At the HSE06+SOC level, the interface of Zn₀.₅₆₂₅Cd₀.₄₃₇₅Se with ZnSe, (001) orientation, at the in-plane lattice constant of GaAs shows an electron barrier from the first layer into the second of 0.454 eV, a hole barrier from the first layer into the second of 0.102 eV, a theoretical first layer's gap of 1.763 eV and a theoretical second layer's gap of 2.318 eV.
At the r²SCAN level, Rh₄PdZn₅ (P4/mmm, no. 123) shows a permittivity at 633 nm (ε1) of -1.3 and a permittivity at 633 nm (ε2) of 15.
According to r2SCAN+U+rVV10, the (111) face of Cs₃TiCl₆ (cesium hexachlorotitanate(III)) (C2/c, no. 15) (outermost layer Cs, subsurface Cs and Cl) has an outer atoms move out from slab middle (Cs) of -0.17 Å.
According to r²SCAN, ScCu₃ (Pm3̄n, no. 223) (remark: elastically unstable) has an elastic constant (C11) of 257 GPa, an elastic constant (C12) of 56.9 GPa and an elastic constant (C44) of -19.7 GPa.
According to r2SCAN+U, MgSn₂VO₆ (P1̄, no. 2) has a formation energy of -2.22 eV/atom.
According to r²SCAN, ordered Mg₀.₅Zn₀.₅O (I4̄2d, no. 122) has an electron density of states mass of 0.31 m_e, an effective density of conduction states at 300 K of 4.3e+18 per cm³, a distance to the next conduction band of 3.60 eV, a hole mass of 2.8 m_e, a hole density of states mass of 3.6 m_e and an effective density of valence states at 300 K of 1.7e+20 per cm³.
According to r²SCAN, YbZn₂P₂ (P3̄m1, no. 164) has a nearest neighbours (Zn–P) of 2.42 Å and a nearest neighbours (Yb–P) of 2.88 Å.
At the r2SCAN+U level, Na₂UO₂(BO₃) (Cmcm, no. 63) shows an energy above hull of 0.0 meV/atom and a density of 5.42 g/cm³.
According to r²SCAN, MgYAu₂ (P6₃/mmc, no. 194) has a phonon-limited resistivity at 300 K of 23.2 μΩ cm.
At the r²SCAN level, CsLiSO₃·2H₂O (Cm, no. 8) shows a bulk modulus of 27 GPa.
According to r2SCAN+SOC, YSc₃Fe₈ (R3m, no. 160) has a magnetic anisotropy constant of 0.081 MJ/m³, a magnetic anisotropy energy of 0.011 meV per magnetic atom, a magnetic anisotropy field of 0.23 T, a magnetic hardness parameter of 0.36, a bound on the energy product of 121 kJ/m³ and a spin magnetisation of 0.90 T.
According to r²SCAN, YAuAl₄Ge₂ (R3̄m, no. 166) has an interband ε2 (3 eV) of 16 and an interband ε2 (5 eV) of 10.
At the r2SCAN+rVV10 level, P42/mnm RuO2(101) on P-3m1 Pr2O2Se(0001) shows a shortest distance across of 1.98 Å and an interface dipole of 1.18 eV.
At the r²SCAN level, WRuIr₂ (Cmcm, no. 63) shows a states at the Fermi level of 0.39 per eV per atom.
At the the RPA on the bulk modulus (on r2SCAN's orbitals) level, Pd₄AuBi (P4/mmm, no. 123) shows a bulk modulus by the RPA of 155.6 GPa.
According to r²SCAN, Zr6MnTe2 (P-62m) has a theoretical band gap with spin-orbit coupling of 0.00 eV.
At the r²SCAN level, Mg2Zn3Ga3 (Pmmm) shows a states at the Fermi level per eV per atom of its element (Zn 3d) of 0.010, a states at the Fermi level per eV per atom of its element (Ga 4s) of 0.083 and a states at the Fermi level per eV per atom of its element (Ga 4p) of 0.38.
At the r²SCAN level, Ti₂CoRh (P4/mmm, no. 123) shows a site moments (Co) of 1.59 μB and a site moments (Rh) of 0.20 μB.
At the r²SCAN level, L12 ZrIr₃ shows a mean Bader basin volume (Zr) of 10.9 Å³ and a mean Bader basin volume (Ir) of 17.0 Å³.
At the r²SCAN level, a randomly mixed alloy of Ti₀.₇₅Ta₂.₂₅AlC₂ (P6₃/mmc, no. 194) shows a volume of 13.1 Å³/atom.
At the r²SCAN level, La₃Pt₂Si₂N₃ (I4/mmm, no. 139) shows an interband ε2 (3 eV) of 6.4 and an interband ε2 (5 eV) of 6.4.
According to r²SCAN, B₁₀O₉N₄ (Amm2, no. 38) has a density of 1.87 g/cm³, an energy above competing phases of 15 meV/atom and a cohesive energy of 6.76 eV/atom.
At the r²SCAN level, Mg₂Ni₃Si₂ (Pmma, no. 51) shows an elastic constant (C11) of 160 GPa, an elastic constant (C12) of 63.4 GPa, an elastic constant (C13) of 41.1 GPa, an elastic constant (C22) of 243 GPa, an elastic constant (C23) of 59.4 GPa and an elastic constant (C33) of 133 GPa.
According to r²SCAN, Sr2Au3AlSn4 (P-4m2) has an absorption of a small sphere in water (400 to 700 nm) of 14 μm²/μm³ and an absorption of a small sphere in water (700 to 1350 nm) of 6.1 μm²/μm³.
According to DD-r2SCANH with spin-orbit coupling, TlSe-type thallium indium ditelluride has a theoretical band gap of 0.98 eV. In the lab, it shows a band gap of 0.86 eV (indirect).
At the r²SCAN level, the (101) surface of Ta2W (I4/mmm) (ending in Ta over W) shows an outer atoms move out from slab middle (Ta) of -0.17 Å.
At the HSE level, Pd₂Ag₂Al (I4/mmm, no. 139) (+4.5% shear strain between [100] and [001]) shows a theoretical band gap of 0.00 eV.
At the r2SCAN+U level, MnAlF₅ (Cmcm, no. 63) shows an elastic constant (C11) of 228 GPa, an elastic constant (C12) of 62.0 GPa, an elastic constant (C13) of 58.4 GPa, an elastic constant (C22) of 134 GPa, an elastic constant (C23) of 80.6 GPa and an elastic constant (C33) of 116 GPa.
According to r2SCAN+rVV10, TaOI₂Cl (C2/m, no. 12) has a hole mass (along b) of 0.40 m_e, a hole mass (at 14° from a) of 2.8 m_e and a hole mass (at 14° from the normal to the ab plane) of 7.9 m_e.
At the r²SCAN level, HfPdAu (C2/m, no. 12) shows a wavelength (dip in reflectance) of 680 nm and a reflectance (dip in reflectance) of 35 %.
According to r²SCAN, Sc₂HfZrN₄ (P2/m, no. 10) (remark: metallic, and in good metals electrons carry most of the heat) has a bulk over shear modulus of 1.34, a longitudinal sound speed of 8.02 km/s, a transverse sound speed of 4.91 km/s, a mean sound speed of 5.42 km/s, a Debye temperature of 713 K and a minimum lattice thermal conductivity of 1.9 W/(m K).
At the GGA-PBEsol level, a Va_Se (q = 0) center (site 1 of 3) in Hg₃Se₂Te (Pmm2, no. 25) (24-atom cell) shows a theoretical gap between filled and empty levels of 0.000 eV.